Crystal & Symmetry & Case & Theory & Remark & Calculated E_gap [eV] \\
\hline
Cu2C2N2SeS & Pm, no. 6 & (3+3) SL & r2SCAN & - & 2.33 \\
SrAg2Se2 & I4/mmm, no. 139 & - & HSE06 & - & 1.25 \\
C16H16BrNO5 & P21, no. 4 & - & HSE06 & - & 4.20 \\
PdMg & R-3m, no. 166 & - & HSEsol & - & 0.00 \\
TlPrP2Se6 & P21/c, no. 14 & - & HSE06 & 4f levels left out & 2.54 \\
CaMg2Ge2 & I4/mmm & - & LDA & - & 0.00 \\
Rb2HgGeSe4(100) surface & I-4, no. 82 & 15.5-Å-thick slab & LDA & - & 1.25 \\
Sr3InNb8O16 & P21/m, no. 11 & - & r2SCAN & - & 0.00 \\